Computed values

AlGa₅N₅P [Cm] by PBE => cell volume 309.9 Å³, number of atoms in the cell 24
TaAg₂TlS₄ [Ama2] by r²SCAN+rVV10 => cell volume 852.2 Å³, number of formula units Z 4
BaCoCu2 [R-3m] by r²SCAN+rVV10 => cell volume (hexagonal axes) 256.3 Å³, number of atoms in the cell 12
InBi₂Te₄ [R-3m] by optB86b-vdW => cell volume (hexagonal axes, 21 atoms) 697.6 Å³
RuNiLaGe₂ [I-4m2] by MACE-MPA-0 (machine-learned potential) => cell volume (Z = 2) 183.3 Å³
NiCo₅Fe₆ [Pmmm] by EAM (force field) => cell volume (Z = 1) 136.8 Å³, volume per atom 11.40 Å³
L12 Rh₃Ta [Pm-3m] by r²SCAN+D3 => cell volume 56.96 Å³, number of formula units Z 1
Fr2Te3 [Cmc21] by PBEsol => cell volume 881.1 Å³, number of atoms in the cell 20, volume per atom 44.06 Å³
TiNF [F-43m] by PBE+U => cell volume 124.4 Å³, number of atoms in the cell 12
NaCl-type AlAs by LDA => cell volume (Z = 4) 142.2 Å³
AgCa₂Si [Fm-3m] by r2SCAN => cell volume (16 atoms) 378.4 Å³
PtCo₂Mn₂Sb₂ [P-4m2] by r2SCAN => cell volume 114.4 Å³, number of formula units Z 1
Cu₃Mn₂Si [P6₃/mmc] by r2SCAN => cell volume (Z = 2) 154.0 Å³
In₃Ho₅ [I4/mcm] by r2SCAN => cell volume (Z = 4) 906.6 Å³, volume per atom 28.33 Å³
GaTlSeTe [P-6m2] by PBE+D3(BJ) => cell volume (Z = 2) 241.5 Å³
Rh₂LaSiP [I4mm] by r2SCAN => cell volume 169.9 Å³, number of formula units Z 2
FeHf₂Si [I-4m2] by MACE-MPA-0 (machine-learned potential) => cell volume (16 atoms) 267.3 Å³
AlB2-type HoB₂ by MS2 => cell volume (Z = 1) 34.86 Å³
Cu₄CaAs₂ [R-3m] by r²SCAN+rVV10 => cell volume (hexagonal axes, Z = 3) 328.0 Å³, volume per atom 15.62 Å³
Ir₅W [Amm2] by PET-OMat-S (machine-learned potential) => cell volume 176.7 Å³, number of formula units Z 2, volume per atom 14.72 Å³
Al₃Cu₃Ru [R3m] by HSE06 => cell volume (hexagonal axes, Z = 3) 288.0 Å³, volume per atom 13.71 Å³
Pd₄S [P-42₁c] by revTPSS => cell volume (Z = 2) 144.6 Å³
MgSiF6 [R-3] by r2SCAN => cell volume (hexagonal axes, Z = 3) 269.3 Å³
Bi₂Se₃ [P2₁/m] by HSE06 => cell volume (Z = 2) 325.1 Å³
Zn₇MgO₈ [Cm] by r2SCAN => cell volume 377.9 Å³, number of formula units Z 2, volume per atom 11.81 Å³
CoO2H [P63/mmc] by PBE => cell volume (8 atoms) 62.40 Å³
chalcopyrite AlAgSe₂ by HSE06 => cell volume 395.5 Å³, number of atoms in the cell 16
K₄H₃F [I4/mmm] by HSE06 => cell volume 346.5 Å³, number of atoms in the cell 16, volume per atom 21.66 Å³
NiCoTa₂Si₄ [Pm] by r2SCAN => cell volume (Z = 1) 103.5 Å³
SnPb₄Te₅ [C2/m] by GFN1-xTB (tight binding) => cell volume 580.7 Å³, number of formula units Z 2, volume per atom 29.04 Å³
AlIn₂N₃ [Cmc2₁] by PBEsol => cell volume 325.6 Å³, number of formula units Z 4, volume per atom 13.56 Å³
Bi₂PdMn₂ [P3m1] by r²SCAN+rVV10 => cell volume 1808 Å³, number of formula units Z 16